We ran r2SCAN on Mg3Cu7Si4 (C2/m) and found that its unit cell volume is 396.8 Å³ and its number of formula units Z is 2. We ran PBE on NbW (No. 221) and found that its unit cell volume (Z = 1) is 33.99 Å³ and its volume per atom is 16.99 Å³. We ran r²SCAN+SOC on HfZrSnC (No. 164) and found that its unit cell volume is 141.3 Å³ and its number of formula units Z is 2. When L21-ordered Fe<sub>2</sub>CoSi is calculated with r2SCAN, the unit cell volume (16 atoms) is 178.6 Å³. When Pb2SSe (P4mm) is calculated with r²SCAN+rVV10, the unit cell volume is 110.8 Å³ and the number of formula units Z is 1. When Ti<sub>2</sub>NbAu (No. 225) is calculated with SevenNet-0 (machine-learned potential), the unit cell volume is 273.9 Å³, the number of atoms in the cell is 16 and the volume per atom is 17.12 Å³. We ran r2SCAN on Ti<sub>3</sub>Cu<sub>3</sub>S<sub>8</sub> (No. 166) and found that its unit cell volume (hexagonal axes, Z = 3) is 741.9 Å³. We ran PBEsol on CaMgSn<sub>2</sub>P<sub>4</sub>O<sub>16</sub> (No. 12) and found that its unit cell volume is 583.0 Å³ and its number of formula units Z is 2. When NaCdSb (Pnma) is calculated with PBEsol, the unit cell volume is 315.9 Å³ and the number of formula units Z is 4. We ran PBEsol on MnCo (P-6m2) and found that its unit cell volume (2 atoms) is 20.01 Å³. We ran PBE on CaMgAsI (No. 25) and found that its unit cell volume is 149.2 Å³, its number of formula units Z is 1 and its volume per atom is 37.31 Å³. We ran PBE on V<sub>6</sub>Cu<sub>6</sub>B (No. 227) and found that its unit cell volume is 1298 Å³ and its number of formula units Z is 8.